Computed values

With r²SCAN, we obtain for MgSi (Cmcm, no. 63) a Si–Si nearest-neighbor distance of 2.37 Å and a Mg–Si nearest-neighbor distance of 2.74 Å.

Calculations on Co2Ru3Ga3 (R3m) with r²SCAN yield a magnetic moment per atom of 0.00 μB per atom.

Calculations on ZrRh4Zn2In (P4/mmm) with r²SCAN yield a C11 of 291 GPa, a C12 of 115 GPa, a C13 of 152 GPa, a C33 of 255 GPa, a C44 of 90.8 GPa and a C66 of 67.9 GPa.

Calculations on RbNaTeO4 (P63, no. 173) with r2SCAN shifted to the HSE06 gap yield a long-wavelength index of refraction of 1.57, an electronic dielectric constant of 2.47, a refractive index at a wavelength of 589 nm of 1.59, a birefringence in the long-wavelength limit of 0.020, a birefringence Δn at 589 nm of 0.022 and an Abbe coefficient of 35.

Calculations on Mg3In (R-3m, no. 166) with r²SCAN yield an average interband ε₂ between 800 and 2500 nm of 68.

With r²SCAN, we obtain for Zr2MoRu (P4/mmm, no. 123) a magnitude of CQ(Ru) of 37.5 MHz and a highest NQR transition frequency for Ru of 11.3 MHz.

Calculations on RbFeNbTe3 (P21/m, no. 11) with r2SCAN+rVV10 yield an electric field gradient Vzz at Rb of -3.81 ×10²¹ V/m², a Rb-site field-gradient asymmetry parameter of 0.01, a magnitude of CQ(Rb) of 12.3 MHz, a highest NQR transition frequency for Rb of 6.15 MHz, an electric field gradient Vzz at Fe of -1.51 ×10²¹ V/m² and a Fe-site field-gradient asymmetry parameter of 0.47.

Calculations on the (10-10) surface of Mg4CdTe5 (P3m1) (ending in Mg3Cd2Te5 over Mg5Te5, from the bulk band edges) with r2SCAN+rVV10 yield a CBM depth below vacuum of 3.73 eV.

With r2SCAN+rVV10, we obtain for CsEuAsS3 (P21/c, no. 14) a ⟨q_Bader⟩(Cs) of 0.81 e, a ⟨q_Bader⟩(Eu) of 1.52 e, a ⟨q_Bader⟩(As) of 0.71 e and a ⟨q_Bader⟩(S) of -1.01 e.

Calculations on La2Fe2Sn2C (C2/m, no. 12) with r²SCAN yield an average on-site plus induced spin moment μs per Fe of 2.28 Bohr magnetons.

With r²SCAN, we obtain for Y5Co2Ge (I4/mcm) a Co–Co nearest-neighbor distance of 2.25 Å, an Y–Co nearest-neighbor distance of 2.87 Å and an Y–Ge nearest-neighbor distance of 3.14 Å.

Calculations on SbBO4 (I41/amd, no. 141) with r²SCAN yield an electron band mass of 0.31 m₀.

With PET-OMat-S (machine-learned potential), we obtain for YCd2Ga2 (I4/mmm) an enthalpy of formation of -0.19 eV/atom.

With r2SCAN+rVV10, we obtain for LiB6C (Amm2, no. 38) a density of 2.35 g/cc, an energy above the convex hull of competing phases of -39 meV per atom and an E_coh per atom of 6.17 eV/atom.

With r2SCAN+U, we obtain for MgZnV2O6 (Cm) an electric field gradient Vzz at Mg of -1.81 ×10²¹ V/m², a Mg-site field-gradient asymmetry parameter of 0.82, a magnitude of CQ(Mg) of 8.73 MHz, a highest NQR transition frequency for Mg of 2.38 MHz, an electric field gradient Vzz at Zn of 9.51 ×10²¹ V/m² and a Zn-site field-gradient asymmetry parameter of 0.54.

Calculations on C4H10Cu2I2N2 (C2/c) with r2SCAN+rVV10 yield a me* (5° from a*) of 0.38 m₀, an electron effective mass along b of 1.4 m₀ and an effective mass of electrons at an angle of 5° to the crystallographic c axis of 1.6 m₀.

With r2SCAN+rVV10 with HSE06 band edges, we obtain for a bismuth-on-tellurium antisite defect (BiTe) in bismuth telluroiodide (P21/m, no. 11) (chemical potentials set by the host's decomposition products) (remark: further charges may be stable) an E_f(q = +3, EF = E_VBM) of 0.09 eV, an E_f(q = +2, EF = E_VBM) of 0.49 eV, an E_f(q = +1, EF = E_VBM) of 0.74 eV, an E_f(q = 0, EF = E_VBM) of 0.95 eV and an E_f(q = -1, EF = E_VBM) of 1.56 eV.

Calculations on Ta3Co5B2 (P4/mbm, no. 127) with r²SCAN yield a Ta-projected mean phonon frequency of 143 cm^-1, a Co-projected mean phonon frequency of 224 cm^-1 and a B-projected mean phonon frequency of 505 cm^-1.

With r²SCAN, we obtain for V2GaC (P63/mmc, no. 194) a plasma frequency along the a axis of 4.5 eV and a plasma frequency ωp along c of 2.8 eV.

Calculations on the (110) face of Ga7Al3 (C2/m, no. 12) (slab thickness = 15.3 Å) with SOGGA yield a density of states within about 0.2 eV of the Fermi energy of 0.406 states/eV per atom.

Calculations on Ta3WIr4 (Pmmm, no. 47) with r²SCAN yield an abs. cross section per particle volume (small sphere in water, 400–700 nm) of 8.6 μm²/μm³ and an abs. cross section per particle volume (small sphere in water, 700–1350 nm) of 7.0 μm²/μm³.

Calculations on LiBaPd2Ge2 (P-3m1) with r²SCAN yield an atomic volume of 20.7 Å3/atom.

With r2SCAN+rVV10, we obtain for C8H8O3 (Cc, no. 9) an electron effective mass along b of 2.7 m₀, an electron effective mass along a direction 18° from [10−1] of 7.0 m₀ and an electron effective mass along a direction 34° from [101] of 7.4 m₀.

Calculations on Ba5Sr2Ag (Pbam, no. 55) with r²SCAN yield a magnetic moment per atom of 0.00 μB per atom.

Calculations on Hf3Ni2Cu4 (P-62m) with r²SCAN yield an average Bader volume of Hf of 13.7 Å^3, an average Bader volume of Ni of 16.2 Å^3 and an average Bader volume of Cu of 14.5 Å^3.

Calculations on FeGa3As4 (P-4m2, no. 115) with r2SCANh yield an energy gap at the r²SCANh level of 1.46 eV and a difference between the direct and fundamental band gaps (r2SCANh) of 0.03 eV.

With HSE06, we obtain for an ultrathin sheet of Hf2S3Se a CBM depth below vacuum of 4.92 eV.

Calculations on Cs2LiVCl6 (P-3m1) with r2SCAN+U+rVV10 yield a rate of change of the band gap with pressure of -25.8 meV/GPa, a calculated band-gap deformation potential dE_g/d ln V of 0.51 eV, a calculated logarithmic volume derivative of the minimum direct bandgap of 0.48 eV, a fractional change in magnetic moment per fractional change in volume of 0.03 and a bulk modulus (K) of 19.7 GPa.

With EAM (force field), we obtain for Pd7Al (I4/mmm) a bulk elastic modulus of 169 GPa.

Calculations on karrooite (MgTi2O5) (Cmcm) with r²SCAN yield a lowest optical phonon frequency at Γ (imaginary shown as negative) of 120.5 cm^-1, an average lattice thermal conductivity at 300 K of 9.630 W/mK and an average κL at 300 K (isotopically pure) of 9.669 W/mK.

Calculations on SrCuO6I (P312, no. 149) (-0.75% uniaxial deformation along [1-100]) with optB88-vdW+U yield a magnetic moment per atom of 0.22 μB per atom.

Calculations on Na2FeAtO6 (P21/c) with r2SCAN+U shifted to the HSE06 gap yield a long-wavelength index of refraction of 2.54, an electronic dielectric constant of 6.47, a refractive index at a wavelength of 589 nm of 3.33, a birefringence in the long-wavelength limit of 0.112, a birefringence Δn at 589 nm of 0.093 and an E_onset (direct absorption, α = 1/μm) of 1.77 eV.